Computed values

r2SCAN predicts that the Fe-Rh-Cu compound FeRh₂Cu (P4/mmm, no. 123) has a Cu NQCC (absolute value) of 9.14 MHz and a highest ν_NQR(Cu) of 4.57 MHz.

r²SCAN+rVV10 predicts that Ba8Bi4H2O (I4/mmm) has a H NQCC (absolute value) of 0.0031 MHz and a highest ν_NQR(H) of 0.0024 MHz.

r²SCAN+rVV10 predicts that Ca2ScHfSb4 (P2/m) has a Hf NQCC (absolute value) of 296 MHz and a highest ν_NQR(Hf) of 57.4 MHz.

r2SCAN gives Ag2MgGaS4 (I-4) a Ga NQCC (absolute value) of 1.14 MHz, a highest ν_NQR(Ga) of 0.570 MHz, a Vzz(S) of -6.11 ×10²¹ V/m², an EFG asymmetry parameter η at the S site of 0.92, a S NQCC (absolute value) of 10.3 MHz and a highest ν_NQR(S) of 5.81 MHz.

r2SCAN gives the Ti-Nb-Au compound Ti₂NbAu (P4/mmm, no. 123) a Nb NQCC (absolute value) of 68.8 MHz and a highest ν_NQR(Nb) of 11.5 MHz.

r2SCAN gives Ca2MgCu4Ga3 (P-4m2) a Mg NQCC (absolute value) of 1.34 MHz and a highest ν_NQR(Mg) of 0.403 MHz.

r2SCAN predicts that the Ba-Mg-Au-Al compound BaMgAuAl₂ (Imm2, no. 44) has a Mg NQCC (absolute value) of 0.773 MHz and a highest ν_NQR(Mg) of 0.206 MHz.

r2SCAN gives ordered CaMg₀.₅Zn₁.₅Pt₂ (P4̄m2, no. 115) a Mg NQCC (absolute value) of 1.28 MHz and a highest ν_NQR(Mg) of 0.384 MHz.

r2SCAN gives the Zr-Ni-Rh-Pt compound ZrNiRhPt (Pmmm, no. 47) a Ni NQCC (absolute value) of 4.52 MHz, a highest ν_NQR(Ni) of 2.42 MHz, a Vzz(Rh) of -6.90 ×10²¹ V/m² and an EFG asymmetry parameter η at the Rh site of 0.60.

r2SCAN gives the La-Sc-In compound La₃ScIn₂ (Cmmm, no. 65) an In NQCC (absolute value) of 69.7 MHz and a highest ν_NQR(In) of 11.4 MHz.

r2SCAN gives the calcium indium oxide CaIn₂O₄ (Cmcm, no. 63) an In NQCC (absolute value) of 197 MHz and a highest ν_NQR(In) of 32.6 MHz.

r2SCAN predicts that the barium lanthanum tantalum oxide Ba₂LaTaO₆ (R3̄, no. 148) has a La NQCC (absolute value) of 34.2 MHz, a highest ν_NQR(La) of 7.34 MHz, a Vzz(Ta) of 1.43 ×10²¹ V/m², an EFG asymmetry parameter η at the Ta site of 0.00, a Ta NQCC (absolute value) of 109 MHz and a highest ν_NQR(Ta) of 23.4 MHz.

r2SCAN predicts that the Ta-Nb-Mo compound Ta₈NbMo₂ (C2/m, no. 12) has a Mo NQCC (absolute value) of 0.517 MHz and a highest ν_NQR(Mo) of 0.149 MHz.

r2SCAN gives the lithium gallium chloride LiGaCl₄ (P2₁/c, no. 14) a Ga NQCC (absolute value) of 11.4 MHz and a highest ν_NQR(Ga) of 6.32 MHz.

r2SCAN gives the Mn-Au-In compound MnAu₄In (P4/mmm, no. 123) an In NQCC (absolute value) of 87.1 MHz and a highest ν_NQR(In) of 14.5 MHz.

r²SCAN+rVV10 predicts that the Ba-Sr-Pt-Zn compound BaSrPtZn (R3m, no. 160) has a Sr NQCC (absolute value) of 4.91 MHz, a highest ν_NQR(Sr) of 0.818 MHz, a Vzz(Zn) of 9.10 ×10²¹ V/m², an EFG asymmetry parameter η at the Zn site of 0.00, a Zn NQCC (absolute value) of 26.8 MHz and a highest ν_NQR(Zn) of 8.05 MHz.

r2SCAN predicts that the rubidium lithium chromium oxide RbLiCrO₄ (P31c, no. 159) has a Li NQCC (absolute value) of 0.031 MHz, a highest ν_NQR(Li) of 0.015 MHz, a Vzz(Cr) of 0.58 ×10²¹ V/m², an EFG asymmetry parameter η at the Cr site of 0.00, a Cr NQCC (absolute value) of 2.10 MHz and a highest ν_NQR(Cr) of 1.05 MHz.

r²SCAN+rVV10 predicts that GdZnInTe3 (Cmcm) has a Zn NQCC (absolute value) of 5.53 MHz, a highest ν_NQR(Zn) of 1.53 MHz, a Vzz(In) of -2.30 ×10²¹ V/m², an EFG asymmetry parameter η at the In site of 0.04, an In NQCC (absolute value) of 42.9 MHz and a highest ν_NQR(In) of 7.15 MHz.

r2SCAN predicts that the scandium iron aluminum germanide Sc₃FeAl₃Ge₂ (P6̄2m, no. 189) has a Ge NQCC (absolute value) of 23.6 MHz and a highest ν_NQR(Ge) of 3.93 MHz.

r2SCAN gives the Mg-Ir-Ga compound Mg₃Ir₂Ga (Fd3̄m, no. 227) a Ga NQCC (absolute value) of 20.8 MHz and a highest ν_NQR(Ga) of 10.4 MHz.

r2SCAN predicts that the V-Mn-Ni compound VMn₂Ni₉ (P4/mmm, no. 123) has a Mn NQCC (absolute value) of 1.39 MHz and a highest ν_NQR(Mn) of 0.416 MHz.

r2SCAN predicts that the Sc-Co-Ru compound Sc₆CoRu (I4/mmm, no. 139) has a Ru NQCC (absolute value) of 7.70 MHz and a highest ν_NQR(Ru) of 2.31 MHz.

r2SCAN predicts that BNNiSr (P4/nmm, no. 129) has a Ni NQCC (absolute value) of 9.45 MHz, a highest ν_NQR(Ni) of 4.72 MHz, a Vzz(B) of -2.19 ×10²¹ V/m², an EFG asymmetry parameter η at the B site of 0.00, a B NQCC (absolute value) of 2.15 MHz and a highest ν_NQR(B) of 1.07 MHz.

r2SCAN gives BiGa2BO6 (C2/c) a Ga NQCC (absolute value) of 37.6 MHz, a highest ν_NQR(Ga) of 18.9 MHz, a Vzz(B) of -0.21 ×10²¹ V/m², an EFG asymmetry parameter η at the B site of 0.43, a B NQCC (absolute value) of 0.206 MHz and a highest ν_NQR(B) of 0.106 MHz.

r2SCAN gives the Hf-Ti-Ga compound HfTi₂Ga₄ (I4/mmm, no. 139) a Ti NQCC (absolute value) of 23.6 MHz, a highest ν_NQR(Ti) of 5.05 MHz, a Vzz(Ga) of -6.41 ×10²¹ V/m², an EFG asymmetry parameter η at the Ga site of 0.60, a Ga NQCC (absolute value) of 26.5 MHz and a highest ν_NQR(Ga) of 14.0 MHz.

r2SCAN predicts that the bismuth zinc titanium oxide Bi₂ZnTiO₆ (P4mm, no. 99) has a Zn NQCC (absolute value) of 19.7 MHz, a highest ν_NQR(Zn) of 5.92 MHz, a Vzz(Ti) of 0.52 ×10²¹ V/m², an EFG asymmetry parameter η at the Ti site of 0.00, a Ti NQCC (absolute value) of 3.12 MHz and a highest ν_NQR(Ti) of 0.668 MHz.

r2SCAN predicts that CaO₆RuSrY (Pc, no. 7) has a Ca NQCC (absolute value) of 2.14 MHz, a highest ν_NQR(Ca) of 0.451 MHz, a Vzz(Y) of 1.71 ×10²¹ V/m², an EFG asymmetry parameter η at the Y site of 0.46, a Vzz(Ru) of -0.82 ×10²¹ V/m² and an EFG asymmetry parameter η at the Ru site of 0.95.

r2SCAN predicts that CsF₆N (R3̄m, no. 166) has a N NQCC (absolute value) of 0.018 MHz, a highest ν_NQR(N) of 0.013 MHz, a Vzz(F) of 38.1 ×10²¹ V/m² and an EFG asymmetry parameter η at the F site of 0.02.

r²SCAN+U gives the strontium titanium molybdenum oxide Sr₃TiMoO₇ (Imm2, no. 44) a Mo NQCC (absolute value) of 2.26 MHz and a highest ν_NQR(Mo) of 0.616 MHz.

r2SCAN predicts that ordered LaNi₂As₀.₅P₁.₅ (P4̄m2, no. 115) has an As NQCC (absolute value) of 105 MHz and a highest ν_NQR(As) of 52.7 MHz.

r2SCAN predicts that Ca2ZnGe3 (P63/mmc) has a Zn NQCC (absolute value) of 33.6 MHz and a highest ν_NQR(Zn) of 10.1 MHz.

r2SCAN gives the Ni-Rh-Cu compound NiRh₄Cu (P4/mmm, no. 123) a Cu NQCC (absolute value) of 2.12 MHz and a highest ν_NQR(Cu) of 1.06 MHz.